PtRh3 [C2/m] | DFT-r2SCAN | states at Fermi level with spin-orbit coupling 1.38 per eV per atom | cohesive energy with spin-orbit coupling 5.25 eV/atom
tin(II) methylphosphonate [P21/c] | r²SCAN+rVV10 shifted to the HSE06 gap | refractive index at long wavelengths 1.76 | electronic permittivity 3.10 | refractive index at 589 nm 1.79 | birefringence at long wavelengths 0.020 | birefringence at 589 nm 0.024 | Abbe number 32
RbLaGeSe4 [P21] | r²SCAN+rVV10 | mean electron mass 0.90 m_e
IrY3 [Cmcm], pressure: 6 GPa | SG4 | density of states within about 0.2 eV of the Fermi level 1.084 states/eV per atom
WTeSe3I [P-1] | r²SCAN+rVV10 | mean Bader charge (W) 1.22 e | mean Bader charge (Te) 0.18 e | mean Bader charge (Se) -0.34 e | mean Bader charge (I) -0.38 e
Mo4Rh2CoNi [Pmm2], 1 + 1 superlattice | DFT-PBEsol | volume 13.5 Å³/atom
YMgO4B [Pnma] | r²SCAN shifted to the HSE06 gap | onset of direct absorption at 1 per μm 6.41 eV | calculated onset above band gap 0.28 eV | onset of direct absorption at 10 per μm 7.56 eV | direct absorption at 589 nm 0.00 per μm | efficiency of an ideal solar cell 0.5 μm thick by direct absorption 0.0 %
amorphous Ta12.2Zr9.7Hf9.4O68.7 | r²SCAN with HSE06's shift (remark: a learned potential made the glass) | calculated Tauc gap 4.940 eV | refractive index at 633 nm 2.124
Pt6La2P [C2/m] | DFT-r2SCAN | field gradient Vzz (La) -1.14 ×10²¹ V/m² | field gradient's asymmetry (La) 0.42 | quadrupole coupling size (La) 5.69 MHz | highest NQR line (La) 1.20 MHz | field gradient Vzz (P) -1.21 ×10²¹ V/m² | field gradient's asymmetry (P) 0.82
GaSr3Na3P4 [P63mc] | r²SCAN+rVV10 | mean Bader basin volume (Na) 11.2 Å³ | mean Bader basin volume (Sr) 19.8 Å³ | mean Bader basin volume (Ga) 14.5 Å³ | mean Bader basin volume (P) 42.3 Å³
BaLa2PdO5 [P4/mbm], (100) surface, ending in La over 2 O | DFT-r2SCAN | surface energy 1.42 J/m2
MoZr2TiN4 [P3m1] | DFT-r2SCAN (remark: doubtful; without LO-TO splitting) | top optical phonon 570 cm-1
3R-tantalum(IV) selenide [R3m], pressure: 2 GPa | rVV10 | lowest optical phonon at the zone centre (negative if imaginary) 133.1 cm⁻¹
BiTeS [C2/m] | r²SCAN + SOC (remark: The undoped crystal's own electrons and holes change the coefficient by 10 μV/K or more up to 10²⁰ per cm³ at 300 K, up to 10²⁰ at 600 K and up to 10²¹ at 900 K, and the second set's often at heavier doping and lower temperature too. Those values, of which some even have their sign reversed, hang on the overlap, and on giving electrons and holes the same relaxation time. r2SCAN can close a real gap. HSE06 gives these bands no gap) | undoped conductivity over relaxation time (300 K) 25 ×10¹⁸ per Ω m s | undoped conductivity over relaxation time (600 K) 32 ×10¹⁸ per Ω m s | undoped conductivity over relaxation time (900 K) 42 ×10¹⁸ per Ω m s
GaInCu2S4 [I-4], antisite copper on the indium sublattice, at the allowed chemical potentials that minimize its formation energy | r²SCAN with HSE06 band edges | formation energy with Fermi level at valence band top (charge -2) 2.39 eV
AlPtRhMn [I-4m2] | DFT-r2SCAN | states at Fermi level with spin-orbit coupling 0.15 per eV per atom | cohesive energy with spin-orbit coupling 5.19 eV/atom
RbNi4P3O12 [Pnnm] | r²SCAN+U | other spins edge below the valence band top 0.36 eV | other spins edge above the conduction band bottom 0.21 eV
Sn6Mn4Mg [I-42m] | DFT-r2SCAN | quadrupole coupling size (Mn) 37.2 MHz | highest NQR line (Mn) 10.4 MHz
Ga2RhMg3 [Immm], -1% axial strain in the [100] direction | DFT-PBEsol (remark: without LO-TO splitting) | top optical phonon 301 cm-1
BaAgInSn2 [I4mm] | DFT-r2SCAN | electrons per atom (filled shells, Ba 5p) 6.0 | band centre from the Fermi level (filled shells, Ba 5p) -14.06 eV | electrons per atom (filled shells, Ag 4d) 9.8 | band centre from the Fermi level (filled shells, Ag 4d) -5.19 eV | electrons per atom (filled shells, In 5s) 1.3 | band centre from the Fermi level (filled shells, In 5s) -5.46 eV
Ag4Mg4Ba3 [Immm] | DFT-r2SCAN | electrons per atom (filled shells, Ba 5p) 6.0 | band centre from the Fermi level (filled shells, Ba 5p) -14.21 eV | electrons per atom (filled shells, Ag 4d) 9.9 | band centre from the Fermi level (filled shells, Ag 4d) -5.11 eV
LaTa2O6 [C2/m] | DFT-r2SCAN | energy of formation -3.24 eV/atom
WTiCoO6 [P-31c] | r²SCAN+U | mean Bader charge (Co) 1.51 e | mean Bader charge (Ti) 2.37 e | mean Bader charge (W) 3.19 e | mean Bader charge (O) -1.18 e
KNaMoO4 [P3m1], (11-20) surface | DFT-r2SCAN | surface ionization energy 6.70 eV